Calculated properties

compound; theory; remark; result
Na3OCl(110)/TiS2(0001); r2SCAN+rVV10; -; "work of separation W_sep 0.557 J/m^2; minimum atom–atom distance between film and substrate 2.64 Å; interface dipole (ID) -2.90 eV"
MgO(100)/Ge(111), coincidence cell 2; r2SCAN+rVV10; -; "work of separation W_sep 0.659 J/m^2; minimum atom–atom distance between film and substrate 1.98 Å; interface dipole (ID) -1.83 eV"
MoN(10-10)/InGaN2(100) [wurtzite (11-20)]; r2SCAN+rVV10; this method failed a lab check: work of separation; work of separation W_sep 2.21 J/m^2
ZnO(0001)A/MoSe2(0001); r2SCAN+rVV10; -; "work of separation W_sep 0.566 J/m^2; minimum atom–atom distance between film and substrate 2.73 Å; interface dipole (ID) 0.510 eV"
F-43m ZnS(110) on R-3m RbDyS2(10-11); r2SCAN+rVV10; -; "work of separation W_sep 0.40 J/m^2; minimum atom–atom distance between film and substrate 2.29 Å; interface dipole (ID) 2.04 eV"
Ag(110)/TiS3(001); r2SCAN+rVV10; this method failed a lab check: work of separation; work of separation W_sep 0.87 J/m^2
Pt(100)/Cu3Sn(021), coincidence cell 4; r2SCAN+rVV10; -; "work of separation W_sep 3.86 J/m^2; minimum atom–atom distance between film and substrate 2.50 Å; V_CPD 1.29 eV"
CsO(011)/SnO2(100); r2SCAN+rVV10; -; "work of separation W_sep 0.635 J/m^2; minimum atom–atom distance between film and substrate 2.93 Å; interface dipole (ID) -3.93 eV"
BAsO4(100)/La2SiO5(010); r2SCAN+rVV10; -; "work of separation W_sep 0.85 J/m^2; minimum atom–atom distance between film and substrate 1.43 Å; interface dipole (ID) 1.80 eV"
Fm-3m RbCl(100) on P63/mmc MoSe2(0001); r2SCAN+rVV10; -; "work of separation W_sep 0.218 J/m^2; minimum atom–atom distance between film and substrate 3.52 Å; interface dipole (ID) -0.309 eV"
P212121 BaGeO3(001) on P42/mnm GeO2(100); r2SCAN+rVV10; -; "work of separation W_sep 0.96 J/m^2; minimum atom–atom distance between film and substrate 1.94 Å; interface dipole (ID) -3.75 eV"
CuAl(11-2)/SrBiO3(10-1); r2SCAN+rVV10; this method failed a lab check: work of separation; work of separation W_sep 2.96 J/m^2